[r2SCAN] Cu3MoO6 (P-1, no. 2) (remark: the magnetic order is undecided): total magnetic moment = 1.0 μB/formula unit
[PBE] Ba3Fe2O5Te (P4/mmm, no. 123) (remark: other calculations of this phase find no net moment): net magnetic moment = 8.46 μB per formula unit